{"formula": "DyReB4", "sg": "Pbam, No. 55", "case": "(211) surface plane", "xc": "r²SCAN", "adsorption energy of whole CH4 in r2SCAN [eV]": -0.33}